Computed values

formula, symmetry, functional, result
elpasolite Cs2LiLuCl6, -, r2SCAN+rVV10, unit-cell volume (Z = 4) 1094 Å³
Cd2InAsS2, Imm2, hybrid DFT (HSE06), conventional cell volume (12 atoms) 319.0 Å³
Ba2AuSbS4, Pmmm, r2SCAN+D3(BJ), cell volume (Z = 1) 225.9 Å³
BaSb4O6, P4/mmm, DFT (PBEsol), cell volume (11 atoms) 173.9 Å³
EuCd2P2 (europium cadmium phosphide), P-3m1, DFT (r2SCAN), volume of the conventional unit cell 115.8 Å³; number of atoms in the cell 5; volume per atom 23.15 Å³
alpha-EuB2O4, -, DFT (r2SCAN), cell volume V 341.6 Å³; number of formula units Z 4; volume per atom 12.20 Å³
Na2TiS3, C2/m, rev-vdW-DF2, cell volume (Z = 4) 464.6 Å³
CaNiSi2 (calcium nickel silicide), R3m, hybrid DFT (HSE06), unit cell volume (hexagonal axes) 213.7 Å³; number of formula units Z 3